Computed values

| Formula | Space group | Case | Method | Remark | Result |
|---|---|---|---|---|---|
| Ag6BaSr2 | P6/mmm | - | r²SCAN | - | Ba 5d PDOS at E_F (states/eV/Ba atom) 0.50; Sr 4d PDOS at E_F (states/eV/Sr atom) 0.43; Ag 4d PDOS at E_F (states/eV/Ag atom) 0.025 |
| P2SbSc4 | Cmcm | - | r²SCAN | - | formation energy from the elements -1.35 eV atom⁻¹ |
| Cd4SSeTe2 | R3m | +1% biaxial strain in the (0001) plane | DSH+SOC | - | computed electronic band gap 0.95 eV |
| LaO3Sc | Imma | - | r²SCAN | - | B_0 163 GPa |
| 3R-MoS2 | - | - | r²SCAN and r²SCAN+rVV10 | signs depend on the cell's orientation | r33^ion 0.07 pm/V; r22^ion 0.10 pm/V; r51^ion 0.00 pm/V; r13^ion 0.00 pm/V |
| AsPSiZn | I2_12_12_1 | interstitial hydrogen atom | HSE06 | - | (+/-) CTL above the VBM 1.13 eV; (+/-) CTL below the CBM 0.69 eV |
| 1T-Te2Ti | P-3m1 | +1.5% uniaxial strain along [1-100], other dimensions held | LDA | - | frequency of the lowest Γ-point optical mode (negative values denote imaginary frequencies) 102.4 cm-1 |
| MoReS4 | Pmmn | - | r²SCAN+D3(BJ) | - | formation energy from the elements -0.76 eV atom⁻¹ |
| CaCoY3 | Pm-3m | - | r²SCAN | - | real part of the relative permittivity at 633 nm -4.0; imaginary dielectric function ε_2(633 nm) 17 |
| C5H6ClN3 | P2_1/c | - | r²SCAN+rVV10 | - | energy above the ground-state hull 318 meV atom⁻¹; cohesive energy per atom 4.59 eV atom⁻¹; volumetric mass density 1.66 g cm⁻³ |
| AlO2Tl | Fd-3m | - | r²SCAN | - | second-order elastic constant C11 126 GPa; second-order elastic constant C12 96.8 GPa; second-order elastic constant C44 68.8 GPa |
| Cd2GeO10Si3 | P-1 | - | r²SCAN | - | frequency of the lowest Γ-point optical mode (negative values denote imaginary frequencies) 72.25 cm-1; one-third of the trace of the high-frequency dielectric tensor 3.428; long-wavelength refractive index n_∞ averaged over polarisation directions 1.851 |
| Sc3SeBr4Cl3 | P3m1 | - | r²SCAN | - | r2SCAN band gap before spin-orbit correction 2.85 eV |
| MnAl6Sn2 | P-62m | - | LDA | - | atomic volume 17.7 Å³ per atom |
| Co3Ge2Zn2 | R-3m | (01-18) facet | r²SCAN | - | specific surface energy 1.34 J m-2 |
| (ClF2)(BF4) | P21/c | - | r²SCAN+rVV10 | - | m*_DOS (electrons) 19 mₑ; CB effective density of states at 300 K 2e+21 cm^-3; gap to the next-higher conduction band 0.00 eV; effective mass of holes 39 mₑ; hole DOS mass m_dh 25 mₑ; N_v at 300 K 3.1e+21 cm^-3 |
| CaMgSe2 | R-3m | calcium on the magnesium site, in the growth that favours it most | r²SCAN with HSE06 band edges | - | defect formation energy at mid-gap 0.14 eV |
| CoAl(110) on Ti-ended Ti3SiC2(0001) (312 MAX structure) | - | - | r²SCAN+rVV10 | - | interface separation energy 4.64 J m-2; interfacial work of adhesion (bounded above by 2γ of the metal) 4.64 J m-2; film–substrate separation 2.32 Å |
| Ra3S8V2 | R-3m | - | r²SCAN + spin-orbit coupling | - | valence-band spin-splitting energy 0.00 meV; linear spin-splitting coefficient for holes 0.00 eV Å; spin-orbit-induced spin splitting in the conduction band 0.00 meV; conduction-band spin-splitting constant α 0.00 eV Å |
| AsAu2KS4 | I222 | - | r²SCAN+rVV10 | - | avg. Bader charge (K) 0.85 e; avg. Bader charge (Au) 0.13 e; avg. Bader charge (As) 1.12 e; avg. Bader charge (S) -0.56 e |
| C17H17N3O3 | P-1 | - | r²SCAN+rVV10 | - | energy above the ground-state hull 210 meV atom⁻¹; cohesive energy per atom 5.00 eV atom⁻¹; volumetric mass density 1.47 g cm⁻³ |
| CdK2Np3O12 | C2/m | - | r²SCAN shifted to the HSE06 gap | - | 589 nm refractive index along an indicatrix axis inclined at 11° to a 1.96; index of refraction for b-polarized light (589 nm) 2.04; refractive index (589 nm, 43° from c) 2.05 |
| Na3O8PdTl3 | R-3m | - | r²SCAN | - | m*_DOS (electrons) 0.42 mₑ; CB effective density of states at 300 K 6.9e+18 cm^-3; gap to the next-higher conduction band 1.29 eV; effective mass of holes 2.1 mₑ; hole DOS mass m_dh 5.8 mₑ; N_v at 300 K 3.5e+20 cm^-3 |
| Sr3Cu2Fe2As4 | P-3m1 | - | PBEsol+DMFT | - | max. long-lived d moment (PM state) 1.950 Bohr magnetons; maximum instantaneous local moment of a d shell 2.422 Bohr magnetons |
| Al2Se3 | Cc | Br on Se's site, site 4a at 0.14 0.42 0.36 | HSE06 | - | (+/-) CTL above the VBM 2.32 eV; (+/-) CTL below the CBM 0.65 eV |
| C6H11BrN2O | P-1 | - | r²SCAN+rVV10 | - | second-order elastic constant C24 0.0 GPa; second-order elastic constant C25 -2.5 GPa; second-order elastic constant C26 4.4 GPa; second-order elastic constant C34 2.7 GPa; second-order elastic constant C35 -4.1 GPa; second-order elastic constant C36 0.8 GPa |
| SrRh6Si4 | P-6m2 | - | r²SCAN | - | strontium electric field gradient (V_zz) -2.66 ×10²¹ V/m²; Sr quadrupolar asymmetry parameter η_Q 0.00; magnitude of the Sr quadrupole coupling constant 19.6 MHz; highest NQR transition frequency for Sr 3.27 MHz |
| AsGa3In2P4 | R3m | - | WC | - | computed E_g^dir 0.165 eV |
| (NH4)2Cu(PO3F)2·2H2O | C2/m | - | r²SCAN+U+rVV10 | - | average QTAIM atomic volume of N 14.6 Å³; average QTAIM atomic volume of H 2.4 Å³; average QTAIM atomic volume of Cu 8.8 Å³; average QTAIM atomic volume of P 2.9 Å³; average QTAIM atomic volume of O 15.6 Å³; average QTAIM atomic volume of F 16.4 Å³ |
| IrMnNbRu | F-43m | - | GGA-PBEsol | - | frequency of the lowest Γ-point optical mode (negative values denote imaginary frequencies) 176.0 cm-1 |
| Al3Co4Ge | Pmmm | - | HSEsol | - | electronic density of states near the Fermi level (within about 0.4 eV) 0.276 states/eV per atom; spin polarisation in the vicinity of the Fermi level 9.97 %; maximum atom-resolved spin moment 0.882 Bohr magnetons |
| Cd3HgSe2Te2 | Pm | Sb substituting for Se (next to 3 Cd and 1 Hg), 1 in 8 | PBEsol+D3(BJ) | doubtful: it includes the strain energy of another functional's geometry | energy of substitution 1.88 eV |